DFT results

| formula | symmetry | functional | result |
|---|---|---|---|
| CsKSF₆ | #149 | HSE06 | unit-cell volume 198.0 Å³; number of atoms in the cell 9 |
| Ca₂LaNi₂ | #15 | r²SCAN | unit cell volume (Z = 4) 516.0 Å³ |
| 2H-PbI2 | P-3m1 | r2SCAN+rVV10 | cell volume (Z = 1) 127.9 Å³ |
| A15 Nb₃Au | - | optB88-vdW | cell volume V (8 atoms) 143.7 Å³ |
| Hg₂Zn₂STe₃ | #1 | N12 | cell volume 234.0 Å³; number of formula units Z 1 |
| L12 PtCu₃ | - | EAM (force field) | unit-cell volume (Z = 1) 47.19 Å³ |
| Na₂BeGeSe₄ | #82 | r²SCAN | cell volume 386.0 Å³; number of formula units Z 2 |
| t-zirconium(IV) oxide | - | CHGNet 0.3.0 (machine-learned potential) | unit cell volume 70.26 Å³; number of atoms in the cell 6 |
| CaPd₂PGe | #107 | r2SCAN+rVV10 | unit-cell volume 175.1 Å³; number of formula units Z 2 |
| spinel CuRh₂S₄ | #227 | OFR2 | unit-cell volume 931.8 Å³; number of formula units Z 8 |
| CePt₄In | #216 | r2SCAN+rVV10 | unit cell volume (Z = 4) 437.1 Å³ |
| CaO2 | Immm | PET-MAD-S 1.6 (machine-learned potential) | unit-cell volume (6 atoms) 76.44 Å³; volume per atom 12.74 Å³ |
| YNbO4 | P21 | PBE | volume of the conventional unit cell (Z = 2) 148.3 Å³ |
| Zn₅S₂Se₂Te | #160 | MACE-MPA-0 (machine-learned potential) | volume of the conventional unit cell (hexagonal axes, 30 atoms) 703.3 Å³ |
| chalcopyrite silver aluminum ditelluride | - | PET-MAD-S 1.6+D3(BJ) (machine-learned potential) | cell volume V (16 atoms) 481.9 Å³ |
| BeHg₃S₄ | #215 | HISS | unit cell volume (8 atoms) 176.4 Å³ |